First-principles data

* AgSn5As3P (No. 160): r2SCAN mean absorption of a small sphere in water from 700 to 1350 nm 3.2 μm² per μm³, mean absorption of a small sphere in water from 400 to 700 nm 7.7 μm² per μm³
* Pd3Ga5Si (No. 44): r2SCAN mean absorption of a small sphere in water from 700 to 1350 nm 2.6 μm² per μm³, mean absorption of a small sphere in water from 400 to 700 nm 19.3 μm² per μm³
* MgAuGa4 (No. 140): r2SCAN mean absorption of a small sphere in water from 700 to 1350 nm 2.3 μm² per μm³, mean absorption of a small sphere in water from 400 to 700 nm 7.6 μm² per μm³
* CaZnIn (No. 194): r2SCAN mean absorption of a small sphere in water from 700 to 1350 nm 3.6 μm² per μm³, mean absorption of a small sphere in water from 400 to 700 nm 26.0 μm² per μm³
* ScZrSi4 (No. 38): r2SCAN mean absorption of a small sphere in water from 700 to 1350 nm 4.4 μm² per μm³, mean absorption of a small sphere in water from 400 to 700 nm 11.9 μm² per μm³
* BaMgIn3 (No. 119): r2SCAN mean absorption of a small sphere in water from 700 to 1350 nm 5.2 μm² per μm³, mean absorption of a small sphere in water from 400 to 700 nm 13.5 μm² per μm³
* Rh2IrPt4Cu2 (No. 107): r2SCAN+rVV10 mean absorption of a small sphere in water from 700 to 1350 nm 1.8 μm² per μm³, mean absorption of a small sphere in water from 400 to 700 nm 10.6 μm² per μm³
* Zr2NbAu (No. 131), wavelength: 633, thickness: 10: r2SCAN mean absorption of a small sphere in water from 700 to 1350 nm 2.6 μm² per μm³, mean ε2 of the transitions between bands from 800 to 2500 nm 64.2